Simulation summary

| Formula | Symmetry | Theory | Remark | Result |
|---|---|---|---|---|
| Na3AlBi2 | Ibam | HSE | - | computed minimum vertical gap between the valence and conduction bands 0.70 eV; computed band gap in the presence of spin-orbit coupling 0.16 eV; computed minimum direct band gap with spin-orbit coupling 0.16 eV |
| NaBiCoF6 | P-31c | HSE | - | computed minimum vertical gap between the valence and conduction bands 4.99 eV; computed band gap in the presence of spin-orbit coupling 4.44 eV |
| Ca2Zr7O16 | R-3 | HSE | - | computed minimum vertical gap between the valence and conduction bands 5.62 eV; computed band gap in the presence of spin-orbit coupling 5.49 eV |
| Sm2O2Te | I4/mmm | HSE | 4f levels left out | computed minimum vertical gap between the valence and conduction bands 2.98 eV; computed band gap in the presence of spin-orbit coupling 2.02 eV |